DFT results

Compound & Symmetry & Method & Remark & Result \\
\hline
LiAg6Cd & P4/mmm & PET-OMat-S (machine-learned potential) & - & unit cell volume (8 atoms) 142.9 Å³; volume per atom 17.86 Å³ \\
SnSb$_{2}$ & P6/mmm, #191 & r²SCAN+rVV10 & - & cell volume (Z = 1) 83.79 Å³ \\
Y$_{2}$ZrTaAs$_{2}$ & Immm, #71 & DFT (PBEsol) & - & unit-cell volume (12 atoms) 247.0 Å³ \\
SiGeC2 & P4/mmm & DFT (PBE) & - & conventional cell volume 38.00 Å³; number of formula units Z 1; volume per atom 9.501 Å³ \\
MnFe$_{2}$Co & P4mm, #99 & MEAM (force field) & doubtful: it relaxed to a cell whose proportions differ from the given one's by over 8% & unit-cell volume (4 atoms) 46.54 Å³ \\
Ti2AuZn2 & P4/mbm & r2SCAN meta-GGA & - & unit cell volume (10 atoms) 157.6 Å³; volume per atom 15.76 Å³ \\
CsLiClBr & R3m, #160 & WC & - & cell volume V (hexagonal axes) 351.1 Å³; number of formula units Z 3; volume per atom 29.26 Å³ \\
Ni$_{5}$Si & P$\bar{6}$2m, #189 & mBEEF & - & unit cell volume 61.58 Å³; number of formula units Z 1 \\
Hf5CN4 & I4/m & r2SCAN meta-GGA & - & unit-cell volume (20 atoms) 235.2 Å³ \\
Hg3Zn3Se4Te2 & P3m1 & r2SCAN meta-GGA & - & cell volume V 335.7 Å³; number of atoms in the cell 12 \\
ZrTiN$_{2}$ & R$\bar{3}$m, #166 & OFR2 & - & unit cell volume (hexagonal axes) 128.2 Å³; number of formula units Z 3 \\
Ta$_{5}$W & Cmmm, #65 & r²SCAN+SOC & - & volume of the unit cell (12 atoms) 211.6 Å³; volume per atom 17.64 Å³ \\
Ce2Te7O17Br2 & P2/c & r2SCAN meta-GGA & - & volume of the conventional unit cell 1016 Å³; number of formula units Z 2 \\
LuCuO$_{2}$ & R$\bar{3}$m, #166 & r²SCAN+rVV10 & - & cell volume (hexagonal axes) 171.8 Å³; number of formula units Z 3 \\
Se & C2/m, #12 & PBE+D3(BJ) & - & unit-cell volume (6 atoms) 132.1 Å³; volume per atom 22.02 Å³ \\
WMoCo$_{2}$Al$_{4}$ & Pmm2, #25 & PET-OMat-S (machine-learned potential) & not the ground state & unit-cell volume 111.0 Å³; number of formula units Z 1 \\
NaUO$_{4}$ & R$\bar{3}$m, #166 & HSE06 hybrid DFT & - & unit cell volume (hexagonal axes, Z = 3) 241.0 Å³ \\
Li$_{7}$O$_{2}$ & I4/mmm, #139 & r2SCAN meta-GGA & - & unit cell volume (18 atoms) 218.9 Å³ \\
KYPt$_{2}$Sb$_{2}$ & Pmm2, #25 & DFT (PBE) & - & conventional cell volume 146.7 Å³; number of formula units Z 1 \\
Ba$_{5}$SrMg$_{2}$Si$_{4}$O$_{16}$ & P3m1, #156 & r2SCAN meta-GGA & - & cell volume (28 atoms) 390.3 Å³ \\
Ba2MgRh & R3m & optB88-vdW & - & unit cell volume (hexagonal axes) 456.8 Å³; number of atoms in the cell 12 \\
NiNb$_{8}$PTe$_{8}$ & P422, #89 & r²SCAN+rVV10 & - & volume of the conventional unit cell (Z = 1) 526.9 Å³ \\
K2SiSe4 & C2/m & r²SCAN+rVV10 & - & unit cell volume 837.8 Å³; number of formula units Z 4 \\
In$_{3}$Ge & I4/mmm, #139 & r2SCAN meta-GGA & - & unit cell volume (8 atoms) 193.9 Å³ \\
Co$_{4}$Nb$_{3}$V & I4/mmm, #139 & HSE06 hybrid DFT & - & cell volume V (Z = 2) 209.2 Å³; volume per atom 13.07 Å³ \\
Sr2La3Ti2V2N10 & I4/mmm & r2SCAN meta-GGA & - & unit cell volume (Z = 2) 535.0 Å³ \\
Ca4H3F5 & P-43m & PBEsol+D3 & - & volume of the conventional unit cell (Z = 1) 156.1 Å³; volume per atom 13.01 Å³ \\
TaNb & Cmmm & r2SCAN meta-GGA & - & unit cell volume 72.16 Å³; number of formula units Z 2 \\
Cs2U4Nb4O23 & Cm & r2SCAN meta-GGA & - & unit-cell volume (66 atoms) 1142 Å³; volume per atom 17.31 Å³ \\
AlInGaBAs4 & Pm & DFT-LDA & - & cell volume 166.4 Å³; number of formula units Z 1; volume per atom 20.81 Å³ \\
ScTaO4 & Cmmm & MS-PBEl & - & conventional cell volume (Z = 2) 146.0 Å³ \\
MgZn$_{8}$ & I4/mmm, #139 & r2SCAN meta-GGA & - & cell volume 267.8 Å³; number of atoms in the cell 18 \\